When the 99Ru Mössbauer spectrum of Y3HfRu4 [P4/mmm] is calculated with r2SCAN, the mean IS (vs. metallic Ru) is -0.17 mm/s.